Crystal, Space group, Case, Theory, Result
C2H8Cl5Hg2N, P21/c, -, hybrid DFT (HSE06), calculated smallest valence-to-conduction band separation at the same k-point 3.82 eV; calculated Eg^SOC 3.75 eV; calculated Eg^dir (with SOC) 3.79 eV
Rb2ZnH4, Pnma, copper incorporated on the zinc sublattice (CuZn), r²SCAN with HSE06 band edges, ZPL position for electron capture by a center of charge +1 2.68 eV; lattice relaxation energy for electron capture by the +1 charge state 1.49 eV; photoluminescence peak energy for radiative recombination of a conduction-band electron with the defect in charge state +1 1.19 eV; FWHM at 300 K of the luminescence from electron capture by a centre of charge +1 0.96 eV
HfO2 (hafnium oxide), Pbcn, -, DFT (r2SCAN), stiffness coefficient c44 65.1 GPa; stiffness coefficient c55 110 GPa; stiffness coefficient c66 108 GPa
TaRhZn, P63/mmc, -, DFT (r2SCAN), electric field gradient Vzz at Ta 5.65 ×10²¹ V/m²; EFG asymmetry (Ta) 0.00; magnitude of the Ta quadrupole coupling constant 433 MHz; highest Ta NQR frequency 92.8 MHz; electric field gradient Vzz at Rh 4.22 ×10²¹ V/m²; EFG asymmetry (Rh) 0.00